{"compound": "trigonal Se", "method": "PET-MAD-S 1.6+D3(BJ) (machine-learned potential)", "remark": "doubtful: it relaxed to a cell whose proportions differ from the given one's by over 8%", "unit cell volume (3 atoms) [Å³]": 82.72}
{"compound": "RuInO4", "space_group": "P21/c", "method": "r²SCAN+rVV10", "volume of the unit cell (12 atoms) [Å³]": 139.4, "volume per atom [Å³]": 11.62}
{"compound": "Zr2NSe", "space_group": "R-3m", "method": "PBEsol", "conventional cell volume (hexagonal axes, 12 atoms) [Å³]": 188.1}
{"compound": "TiRb2ClBr5", "space_group": "I4mm", "method": "r2SCAN", "unit-cell volume (Z = 2) [Å³]": 574.6, "volume per atom [Å³]": 31.92}
{"compound": "HfSe", "space_group": "P63/mmc", "method": "LDA", "conventional cell volume (4 atoms) [Å³]": 73.01}
{"compound": "Al3Au2CuZr3", "space_group": "P-62m", "method": "r2SCAN", "volume of the conventional unit cell (9 atoms) [Å³]": 161.3}
{"compound": "BaSBr", "space_group": "C2/m", "method": "PET-MAD-S 1.6 (machine-learned potential)", "volume of the conventional unit cell [Å³]": 410.2, "number of formula units Z": 4}
{"compound": "BeCu2O3", "space_group": "I-4m2", "method": "HSE06", "unit cell volume [Å³]": 112.7, "number of atoms in the cell": 12}
{"compound": "ZrSiSe", "space_group": "P4/nmm", "method": "PBEsol", "remark": "doubtful", "unit cell volume (Z = 2) [Å³]": 108.3}
{"compound": "ZnTe", "space_group": "R3m", "method": "Stillinger-Weber (force field)", "volume of the conventional unit cell (hexagonal axes) [Å³]": 851.7, "number of atoms in the cell": 30}
{"compound": "Th3BiO2N2", "space_group": "P-4m2", "method": "r2SCAN", "unit cell volume [Å³]": 161.1, "number of formula units Z": 1}
{"compound": "Ni3Sn-type InSc3", "method": "r2SCAN", "volume of the unit cell [Å³]": 185.7, "number of atoms in the cell": 8}